Simulation summary

- ZrTiGa (P6$_{3}$/mmc): r²SCAN unit-cell volume 107.7 Å³, number of atoms in the cell 6
- Sn$_{8}$Ge$_{4}$Pb$_{3}$Si (Pm): PET-OMat-S (machine-learned potential) unit-cell volume 535.0 Å³, number of formula units Z 1
- Sn$_{2}$H$_{2}$Cl$_{4}$ (P2$_{1}$/c): LDA (remark: doubtful: it relaxed to a cell whose proportions differ from the given one's by over 8%) unit-cell volume (Z = 2) 343.1 Å³
- PdAg$_{5}$ (Cmmm): r²SCAN unit-cell volume 201.8 Å³, number of atoms in the cell 12, volume per atom 16.82 Å³
- HfN (hafnium nitride) (P6$_{3}$mc): rev-vdW-DF2 unit-cell volume (Z = 2) 58.36 Å³
- In$_{2}$BPAs$_{2}$ (I$\bar{4}$m2): LDA unit-cell volume 255.5 Å³, number of formula units Z 2
- CdCoNiIn (F$\bar{4}$3m): LDA (remark: not the ground state) unit-cell volume (Z = 4) 223.4 Å³
- HfSnO$_{4}$ (P2$_{1}$2$_{1}$2): LDA (remark: doubtful: it relaxed to a cell whose proportions differ from the given one's by over 8%) unit-cell volume 134.8 Å³, number of formula units Z 2, volume per atom 11.23 Å³
- Zr$_{6}$PdAu$_{5}$ (C2/m): r²SCAN unit-cell volume 468.5 Å³, number of atoms in the cell 24
- CsPbBrI$_{2}$ perovskite (P4/mmm): PBEsol unit-cell volume (Z = 1) 230.1 Å³
- Sc$_{3}$SeTe$_{2}$ (Immm): rMS-RPBEl unit-cell volume (Z = 2) 290.4 Å³
- PdIn (Pm-3m): r2SCAN+rVV10 unit-cell volume 34.62 Å³, number of formula units Z 1
- AlS (aluminum monosulfide) (R$\bar{3}$m): r2SCAN+rVV10 unit-cell volume (hexagonal axes, Z = 6) 281.6 Å³
- BaSrC$_{4}$ (P$\bar{1}$): LDA unit-cell volume 239.6 Å³, number of formula units Z 2, volume per atom 19.97 Å³
- Sc$_{6}$GeS$_{3}$ (C2/m): r²SCAN unit-cell volume (20 atoms) 413.4 Å³
- SnGeSSe (R3m): RPBE unit-cell volume (hexagonal axes) 318.4 Å³, number of formula units Z 3
- MnAlPb (P4/nmm): LDA (remark: doubtful) unit-cell volume (Z = 2) 103.7 Å³
- RaPo3 (P4/mbm): PET-MAD-S 1.6 (machine-learned potential) unit-cell volume (8 atoms) 329.8 Å³
- ZrNbC$_{2}$ (R$\bar{3}$m): PET-OMat-S (machine-learned potential) unit-cell volume (hexagonal axes, 12 atoms) 146.0 Å³, volume per atom 12.16 Å³
- Ga3AlAs4 (P3m1): PBEsol unit-cell volume 368.0 Å³, number of formula units Z 2, volume per atom 23.00 Å³
- RbCs$_{5}$P$_{2}$ (P3m1): PET-OMat-S (machine-learned potential) unit-cell volume (8 atoms) 379.7 Å³
- GeHgSe2 (R3m): LDA unit-cell volume (hexagonal axes) 294.5 Å³, number of formula units Z 3
- Cu$_{2}$SiTe$_{3}$ (Imm2): r2SCAN+rVV10 unit-cell volume (Z = 2) 307.7 Å³
- Li$_{2}$CdGeSe$_{2}$Te$_{2}$ (Fmm2): LDA unit-cell volume (Z = 4) 828.0 Å³